Simulation summary

When HfFeIr4Zn2 [P4/mmm, #123] is calculated with r2SCAN + spin-orbit coupling, the orbital moments (spins along c, Hf) is 0.000 μB and the orbital moments (spins along c, Fe) is 0.090 μB. We ran r2SCAN + spin-orbit coupling on Hf3NbFe8 [R3m, #160] and found that its orbital moments (spins along a, Nb) is -0.027 μB. When FeCo4Ni4 [I4/mmm, #139] is calculated with r2SCAN + spin-orbit coupling, the orbital moments (spins along c, Co) is 0.076 μB, the orbital moments (spins along c, Ni) is 0.043 μB, the orbital moments (spins along a, Co) is 0.071 μB and the orbital moments (spins along a, Ni) is 0.041 μB. We ran r2SCAN + spin-orbit coupling on Co3InSn2 [P6/mmm, #191] and found that its orbital moments (spins along b, Co) is 0.071 μB and its orbital moments (spins along [210], Co) is 0.064 μB. We ran r2SCAN + spin-orbit coupling on AgCrSe2 (silver chromium diselenide) [R-3m, #166] and found that its orbital moments (spins along a, Se) is 0.002 μB. We ran r2SCAN + spin-orbit coupling on BaLaMnSe4 [Cmcm, #63] and found that its orbital moments (spins along b, La) is -0.001 μB and its orbital moments (spins along c, La) is -0.004 μB. We ran r2SCAN + spin-orbit coupling on MgInCr4Se8 [F-43m] and found that its orbital moments (spins along a, Cr) is -0.006 μB. We ran r2SCAN + spin-orbit coupling on HfCrGe [P-62m] and found that its orbital moments (spins along c, Cr) is -0.027 μB and its orbital moments (spins along a, Cr) is -0.025 μB. When Zr2Cr3Mn [C2/m, #12] is calculated with r2SCAN + spin-orbit coupling, the orbital moments (spins along b, Zr) is 0.005 μB. We ran r2SCAN + spin-orbit coupling on Sc3ZrCo [C2/m, #12] and found that its orbital moments (spins along b, Co) is 0.044 μB. We ran r2SCAN + spin-orbit coupling on TaFeNiIr [Pmmm, #47] and found that its orbital moments (spins along c, Ir) is 0.025 μB. We ran r2SCAN + spin-orbit coupling on ordered V3Ga0.5Al0.5 [Pm-3, #200] and found that its orbital moments (spins along [111], V) is -0.018 μB and its orbital moments (spins along [2 −1 −1], V) is -0.019 μB.